MnCr2VO6 (P1) was studied in r2SCAN+U, where its E_form equals -2.3 eV per atom.